Ga3NAs2 (I-4m2, #119) by MS-PBEl => unit cell volume (12 atoms) 225.2 Å³
BiTi (P4/nmm, #129) by rev-vdW-DF2 => cell volume V (Z = 2) 97.32 Å³, volume per atom 24.33 Å³
Al2ZnSiP4 (Pc, #7) by r²SCAN => conventional cell volume (Z = 2) 315.5 Å³
Hf3Zr5In2Bi2 (Imm2) by GGA-PBEsol => conventional cell volume (24 atoms) 530.0 Å³, volume per atom 22.08 Å³